DFT results

DFT (r2SCAN) gives Hf3MoB4 (space group Pm) (remark: metallic, and in good metals electrons carry most of the heat) a B/G ratio of 1.28, a longitudinal wave velocity of 6.32 km/s, a shear sound velocity of 3.91 km/s, an average elastic wave velocity v$_{m}$ of 4.31 km/s, a Debye temperature of 559 K and a minimum lattice thermal conductivity of 1.5 W/(m·K).
r2SCAN+U gives AgCoIrO$_{6}$ (space group #163) (remark: metallic, and in good metals electrons carry most of the heat) a B/G ratio of 3.07, a longitudinal wave velocity of 4.62 km/s, a shear sound velocity of 2.20 km/s, an average elastic wave velocity v$_{m}$ of 2.48 km/s, a Debye temperature of 332 K and a minimum lattice thermal conductivity of 1.0 W/(m·K).
DFT (r2SCAN) gives ScPd$_{7}$As$_{2}$ (space group #139) (remark: metallic, and in good metals electrons carry most of the heat) a B/G ratio of 3.45, a longitudinal wave velocity of 4.72 km/s, a shear sound velocity of 2.16 km/s, an average elastic wave velocity v$_{m}$ of 2.44 km/s, a Debye temperature of 286 K and a minimum lattice thermal conductivity of 0.78 W/(m·K).
r2SCAN+rVV10 predicts that Ba$_{5}$Bi$_{2}$P (space group #15) (remark: metallic, and in good metals electrons carry most of the heat) has a B/G ratio of 2.16, a longitudinal wave velocity of 2.76 km/s, a shear sound velocity of 1.48 km/s, an average elastic wave velocity v$_{m}$ of 1.65 km/s, a Debye temperature of 139 K and a minimum lattice thermal conductivity of 0.26 W/(m·K).
r2SCAN+rVV10 predicts that PdSiSeS$_{2}$ (space group #12) has a B/G ratio of 2.17, a longitudinal wave velocity of 3.24 km/s, a shear sound velocity of 1.73 km/s, an average elastic wave velocity v$_{m}$ of 1.93 km/s, a Debye temperature of 206 K and a minimum lattice thermal conductivity of 0.48 W/(m·K).
DFT (r2SCAN) gives Sc$_{4}$Ir$_{2}$ZnGa (space group #166) (remark: metallic, and in good metals electrons carry most of the heat) a B/G ratio of 2.44, a longitudinal wave velocity of 4.89 km/s, a shear sound velocity of 2.52 km/s, an average elastic wave velocity v$_{m}$ of 2.82 km/s, a Debye temperature of 323 K and a minimum lattice thermal conductivity of 0.82 W/(m·K).
r2SCAN+rVV10 gives (H3O)UVO6 (space group P21/c) a B/G ratio of 1.95, a longitudinal wave velocity of 3.97 km/s, a shear sound velocity of 2.19 km/s, an average elastic wave velocity v$_{m}$ of 2.44 km/s, a Debye temperature of 323 K and a minimum lattice thermal conductivity of 0.92 W/(m·K).
r2SCAN+rVV10 predicts that Cs$_{3}$NbCl$_{8}$ (space group #186) has a B/G ratio of 2.59, a longitudinal wave velocity of 2.57 km/s, a shear sound velocity of 1.30 km/s, an average elastic wave velocity v$_{m}$ of 1.45 km/s, a Debye temperature of 136 K and a minimum lattice thermal conductivity of 0.28 W/(m·K).
r2SCAN+U gives Ba$_{3}$La$_{2}$Cr$_{2}$Ti$_{3}$O$_{15}$ (space group #65) a B/G ratio of 1.60, a longitudinal wave velocity of 7.33 km/s, a shear sound velocity of 4.28 km/s, an average elastic wave velocity v$_{m}$ of 4.75 km/s, a Debye temperature of 612 K and a minimum lattice thermal conductivity of 1.7 W/(m·K).
DFT (r2SCAN) gives TiPd$_{3}$Cu (space group #63) (remark: metallic, and in good metals electrons carry most of the heat) a B/G ratio of 2.57, a longitudinal wave velocity of 5.24 km/s, a shear sound velocity of 2.65 km/s, an average elastic wave velocity v$_{m}$ of 2.97 km/s, a Debye temperature of 365 K and a minimum lattice thermal conductivity of 1.0 W/(m·K).
DFT (r2SCAN) predicts that Pd$_{6}$CuSn$_{2}$ (space group #136) (remark: metallic, and in good metals electrons carry most of the heat) has a B/G ratio of 4.02, a longitudinal wave velocity of 4.44 km/s, a shear sound velocity of 1.92 km/s, an average elastic wave velocity v$_{m}$ of 2.17 km/s, a Debye temperature of 258 K and a minimum lattice thermal conductivity of 0.74 W/(m·K).
DFT (r2SCAN) gives La$_{3}$Cu$_{3}$Sb$_{4}$ (space group #220) a B/G ratio of 1.51, a longitudinal wave velocity of 4.30 km/s, a shear sound velocity of 2.55 km/s, an average elastic wave velocity v$_{m}$ of 2.83 km/s, a Debye temperature of 291 K and a minimum lattice thermal conductivity of 0.63 W/(m·K).